## Zr-Pt-Al compound ZrPtAl2 [Pnma]
r2SCAN results
field gradient Vzz (Zr): -1.56 ×10²¹ V/m²
field gradient's asymmetry (Zr): 0.22
quadrupole coupling size (Zr): 6.64 MHz
highest NQR line (Zr): 1.97 MHz

## rubidium silver manganese chloride (RbAg2MnCl6) [P-1]
r²SCAN+U+rVV10 results
field gradient Vzz (Mn): 2.32 ×10²¹ V/m²
field gradient's asymmetry (Mn): 0.27
quadrupole coupling size (Mn): 18.5 MHz
highest NQR line (Mn): 5.48 MHz

## Cs2SiSe4 [C2/m]
r²SCAN+rVV10 results
field gradient Vzz (Si): -3.33 ×10²¹ V/m²
field gradient's asymmetry (Si): 0.27

## calcium aluminum germanide (Ca2Al3Ge) [Pmm2]
r2SCAN results
field gradient Vzz (Ge): -1.61 ×10²¹ V/m²
field gradient's asymmetry (Ge): 0.78
quadrupole coupling size (Ge): 7.65 MHz
highest NQR line (Ge): 1.21 MHz

## RbCuTeSe3 [P21/m]
r²SCAN+rVV10 results
field gradient Vzz (Rb): -3.17 ×10²¹ V/m²
field gradient's asymmetry (Rb): 0.92
quadrupole coupling size (Rb): 10.2 MHz
highest NQR line (Rb): 5.79 MHz
field gradient Vzz (Cu): -2.28 ×10²¹ V/m²
field gradient's asymmetry (Cu): 0.46

## Cr-Rh compound Cr8Rh [I4/mmm]
r2SCAN results
field gradient Vzz (Rh): 1.10 ×10²¹ V/m²
field gradient's asymmetry (Rh): 0.00

## lanthanum palladium aluminum silicide (La2Pd4AlSi3) [P-4m2]
r2SCAN results
field gradient Vzz (La): 5.38 ×10²¹ V/m²
field gradient's asymmetry (La): 0.50
quadrupole coupling size (La): 26.8 MHz
highest NQR line (La): 5.59 MHz
field gradient Vzz (Al): -1.63 ×10²¹ V/m²
field gradient's asymmetry (Al): 0.00

## RhAl5 [Pmma]
r2SCAN results
field gradient Vzz (Rh): -2.56 ×10²¹ V/m²
field gradient's asymmetry (Rh): 0.26